{"formula": "Mn1 Ni1", "sg": "P4/mmm", "xc": "r2SCANh", "cell volume V [Å³]": 25.36, "number of atoms in the cell": 2}
{"formula": "Mg1 O2 Sn1", "sg": "Amm2", "xc": "PBE+D3(BJ)", "cell volume V [Å³]": 108.7, "number of formula units Z": 2, "volume per atom [Å³]": 13.58}
{"formula": "N1 Nb1 O1", "sg": "C2/m", "xc": "MACE-MPA-0 (machine-learned potential)", "cell volume V [Å³]": 339.8, "number of formula units Z": 8}
{"formula": "Ag5 Sc1", "sg": "P-62m", "xc": "DFT (LDA)", "cell volume V [Å³]": 99.65, "number of formula units Z": 1}
{"formula": "N5 Nb2 Ta1", "sg": "Cmc2_1", "xc": "PET-OMat-S (machine-learned potential)", "cell volume V (32 atoms) [Å³]": 422.3}
{"formula": "F1 N1 Si1", "sg": "Pmn2_1", "xc": "r2SCAN+rVV10", "cell volume V (6 atoms) [Å³]": 67.32, "volume per atom [Å³]": 11.22}
{"formula": "Br3 Ga1", "sg": "P2_1/c", "xc": "PBE+D3", "cell volume V [Å³]": 521.4, "number of formula units Z": 4}
{"formula": "Au4 F1 P2 Y1", "sg": "Cmmm", "xc": "r2SCAN+rVV10", "cell volume V [Å³]": 365.3, "number of formula units Z": 2}
{"formula": "Cl3 Cs2 I6 Ta3", "sg": "C2/m", "xc": "rev-vdW-DF2", "cell volume V [Å³]": 1878, "number of atoms in the cell": 56, "volume per atom [Å³]": 33.53}
{"formula": "MnSn6", "sg": "Cmcm", "xc": "MACE-MPA-0 (machine-learned potential)", "cell volume V [Å³]": 721.5, "number of atoms in the cell": 28, "volume per atom [Å³]": 25.77}
{"formula": "Al1 Ga4 P1 Sb4", "sg": "Imm2", "xc": "DFT-r2SCAN", "cell volume V [Å³]": 540.6, "number of formula units Z": 2}
{"formula": "Al2 Co2 Mn2 Ni1 Rh1", "sg": "P-4m2", "xc": "DFT-r2SCAN", "cell volume V [Å³]": 97.44, "number of atoms in the cell": 8}
{"formula": "Bi4 Ca10 O3", "sg": "I4/mmm", "xc": "r2SCAN+rVV10", "cell volume V [Å³]": 819.4, "number of formula units Z": 2}
{"formula": "Cu1 La4 O7", "sg": "C2/m", "xc": "DFT-PBEsol", "cell volume V (24 atoms) [Å³]": 355.2, "volume per atom [Å³]": 14.80}
{"formula": "Li3MgPt4Zn4", "sg": "Cm", "xc": "DFT-PBEsol", "cell volume V (Z = 2) [Å³]": 329.7}
{"formula": "Sn2ZrGeS4Se4", "sg": "C2", "xc": "SCAN", "cell volume V (Z = 2) [Å³]": 713.9, "volume per atom [Å³]": 29.75}
{"formula": "Fe1 S1 Te1", "sg": "Pmn2_1", "xc": "DFT-PBE", "cell volume V (6 atoms) [Å³]": 104.3}
{"formula": "Mo2 Nb1", "sg": "I4/mmm", "xc": "r2SCAN+SOC", "cell volume V [Å³]": 98.09, "number of formula units Z": 2, "volume per atom [Å³]": 16.35}
{"formula": "MgCd5Te6", "sg": "Cm", "xc": "MACE-MPA-0 (machine-learned potential)", "cell volume V [Å³]": 875.1, "number of atoms in the cell": 24}
{"formula": "BiSb", "sg": "R3m", "xc": "DFT-PBEsol", "cell volume V (hexagonal axes, Z = 3) [Å³]": 192.3, "volume per atom [Å³]": 32.06}
{"formula": "Cd1 Hg1 Se1 Te1", "sg": "P3m1", "xc": "SevenNet-l3i5 (machine-learned potential)", "cell volume V [Å³]": 134.5, "number of formula units Z": 1, "volume per atom [Å³]": 33.63}
{"formula": "ordered Mg0.5Zn0.5Se", "sg": "R3m", "xc": "DFT-PBE", "cell volume V (hexagonal axes, 12 atoms) [Å³]": 301.8}
{"formula": "Al1 Bi1 O4", "sg": "P3_121", "xc": "DFT-PBEsol", "cell volume V [Å³]": 277.6, "number of atoms in the cell": 18}
{"formula": "MnFe3Al2", "sg": "P-3m1", "xc": "DFT-PBEsol", "remark": "doubtful", "cell volume V (12 atoms) [Å³]": 133.7}
{"formula": "Hg2Ru2O7 pyrochlore", "xc": "r2SCAN+rVV10", "cell volume V (Z = 8) [Å³]": 1059}
{"formula": "Ba2BiInS5", "sg": "Cmc21", "xc": "SG4", "cell volume V (36 atoms) [Å³]": 946.9, "volume per atom [Å³]": 26.30}
{"formula": "Ni4 Ta1 Ti1", "sg": "F-43m", "xc": "MACE-MPA-0 (machine-learned potential)", "cell volume V [Å³]": 307.6, "number of atoms in the cell": 24}
{"formula": "As1 Rh1 Ti1", "sg": "P-62m", "xc": "DFT-PBEsol", "cell volume V (9 atoms) [Å³]": 132.5}
{"formula": "Ga1 Ir2 Ni1 Zn2 Zr3", "sg": "Amm2", "xc": "DFT-r2SCAN", "cell volume V (18 atoms) [Å³]": 297.7, "volume per atom [Å³]": 16.54}
{"formula": "Al1 As1 Ga1 N1", "sg": "R3m", "xc": "MS-B86bl", "cell volume V (hexagonal axes, 12 atoms) [Å³]": 195.3}
{"formula": "In2 P1 Sb1", "sg": "R3m", "xc": "PET-MAD-S 1.6 (machine-learned potential)", "cell volume V (hexagonal axes) [Å³]": 722.2, "number of formula units Z": 6}
{"formula": "Br6 Hf1 Ra1", "sg": "R-3", "xc": "r2SCAN+rVV10", "cell volume V (hexagonal axes) [Å³]": 751.4, "number of atoms in the cell": 24, "volume per atom [Å³]": 31.31}